Computed values

formula & symmetry & case & method & remark & result & measured \\
\hline
monoclinic C$_{12}$H$_{13}$NO$_{3}$ & P2$_{1}$ & - & r2SCAN+rVV10 & - & field gradient Vzz (N) -7.87 ×10²¹ V/m²; field gradient's asymmetry (N) 0.12; quadrupole coupling size (N) 3.89 MHz; highest NQR line (N) 3.03 MHz & - \\
ottemannite Sn$_{2}$S$_{3}$ & - & - & r2SCAN+D3 & - & energy of formation -0.5 eV/atom & formation enthalpy -63 kcal/mol, or -0.546 eV/atom (298 K) \\
orthorhombic MnNi$_{5}$ & Amm2 & - & r2SCAN & - & bulk modulus 190 GPa & - \\
tetragonal IrZnGa$_{4}$ & I4/mcm & - & HSEsol+SOC & - & density of states within about 0.4 eV of the Fermi level 0.348 states/eV per atom & - \\
monoclinic Ga$_{3}$AsS$_{3}$ & Cm & conduction electrons & HSE06 with spin–orbit coupling & - & Seebeck coefficient at 900 K (doping 1e+18 per cm³) -501 μV/K; Seebeck coefficient at 900 K (doping 1e+19 per cm³) -312 μV/K; Seebeck coefficient at 900 K (doping 1e+20 per cm³) -162 μV/K & - \\
trigonal Ba$_{2}$Pd$_{12}$P$_{7}$ & P$\bar{3}$ & - & r2SCAN & - & nearest neighbours (Pd–P) 2.35 Å; nearest neighbours (Ba–P) 3.22 Å & - \\
Mn3FeN3 & P63/mmc & - & r2SCAN & - & states at the Fermi level per eV per atom of its element (Mn 3d) 0.33; states at the Fermi level per eV per atom of its element (Fe 3d) 0.70; states at the Fermi level per eV per atom of its element (N 2p) 0.13 & - \\
CsPaPuO6 & Imma & - & r2SCAN & - & volume 20 Å³/atom & - \\
trigonal Y$_{3}$In$_{2}$Ag & P$\bar{3}$m1 & - & LDA & - & volume 24 Å³/atom & - \\
VFe6Co & P4/mmm & - & r2SCAN & - & states at the Fermi level per eV per atom of its element (V 3d) 0.46; states at the Fermi level per eV per atom of its element (Fe 3d) 0.26; states at the Fermi level per eV per atom of its element (Co 3d) 0.23 & - \\
Ti3S2Se4 & P3m1 & -0.5% biaxial strain in the (0001) plane & optB88-vdW & - & density of states within about 0.2 eV of the Fermi level 0.265 states/eV per atom; energy relative to the unstrained cell 0.482 meV/atom; mean in-plane stress, positive in tension -0.700 GPa & - \\
orthorhombic Rb$_{2}$SnAs$_{2}$ & Ibam & - & r2SCAN with spin–orbit coupling & The undoped crystal's own electrons and holes change the coefficient by 10 μV/K or more up to 10¹⁸ per cm³ at 900 K, and the second set's often at heavier doping and lower temperature too. Those values hang on the gap, and on giving electrons and holes the same relaxation time. r2SCAN usually makes a gap too narrow & undoped Seebeck coefficient (a, 600 K) -673 μV/K; undoped Seebeck coefficient (a, 900 K) -325 μV/K; undoped Seebeck coefficient (b, 900 K) -141 μV/K; undoped Seebeck coefficient (c, 900 K) -382 μV/K & - \\
Y2Mo3Si4 & P21/c & - & r2SCAN & metallic, and in good metals electrons carry most of the heat & bulk over shear modulus 1.55; longitudinal sound speed 6.92 km/s; transverse sound speed 4.07 km/s; mean sound speed 4.51 km/s; Debye temperature 525 K; minimum lattice thermal conductivity 1.3 W/(m K) & - \\
monoclinic TiPtCu$_{2}$Zn & P2$_{1}$/m & - & r2SCAN & - & energy of formation -0.4 eV/atom & - \\
orthorhombic HoMoB$_{4}$ & Pbam & missing Ho atom & r2SCAN with HSE06 band edges & further charges may be stable & unpaired electrons outside 4f shells (charge -2) 1; unpaired electrons outside 4f shells (charge -3) 0.00 & - \\
Sr3Ag2 & R-3 & - & r2SCAN & - & electron phonon coupling lambda 0.22; three lowest branches share of lambda 25 %; superconducting temperature 0.00 K; superconducting temperature anisotropic 0.00 K; Sommerfeld coefficient with phonon enhancement 8.6 mJ/(K² mol of formula units); states of both spins at Fermi level 0.60 per eV per atom & - \\
monoclinic KCuH$_{2}$ & C2/m & - & r2SCAN & - & lowest optical phonon at the zone centre (negative if imaginary) 63.82 cm⁻¹; mean electronic relative permittivity 4.086; long-wavelength refractive index (mean over directions) 2.021 & - \\
tetragonal Y$_{3}$ZnAl$_{2}$ & P4/mmm & - & r2SCAN & - & mean Bader charge (Y) 1.39 e; mean Bader charge (Zn) -1.35 e; mean Bader charge (Al) -1.42 e & - \\
orthorhombic LaAgZn & Pnma & - & r2SCAN & - & interband ε2 (3 eV) 7.1; interband ε2 (5 eV) 4.2 & - \\
monoclinic CaAl$_{4}$O$_{7}$ & C2/c & F on the O site, 8f (0.12, 0.25, 0.65), growth conditions giving the lowest defect formation energy & r2SCAN with HSE06 band edges & - & formation energy with Fermi level at valence band top (charge +1) -2.78 eV; formation energy with Fermi level at valence band top (charge -1) 7.15 eV & - \\
LN-type ZnTiO$_{3}$ & - & Sn on the Ti site, 1/8 substitution & HSE06 & - & computed widest gap near the Fermi level 4.631 eV; computed gap between filled and empty levels 4.631 eV & undoped ZnTiO3 (R-3): band gap 3.06 eV \\
tetragonal Mn$_{2}$Co$_{2}$RhPtAl$_{2}$ & P$\bar{4}$m2 & - & r2SCAN & - & site moments (Mn) 3.46 μB; site moments (Rh) 0.25 μB; site moments (Pt) 0.19 μB; site moments (Al) -0.09 μB & - \\
trigonal AlSiCN & P3m1 & - & HSE06 & - & volume 10 Å³/atom & - \\
Bi2(CO3)3 & I213 & - & r2SCAN & - & electrons per atom (filled shells, Bi 6s) 1.9; band centre from the valence band top (filled shells, Bi 6s) -8.21 eV; electrons per atom (filled shells, Bi 6p) 1.2; band centre from the valence band top (filled shells, Bi 6p) -4.38 eV; electrons per atom (filled shells, C 2p) 1.4; band centre from the valence band top (filled shells, C 2p) -5.86 eV & - \\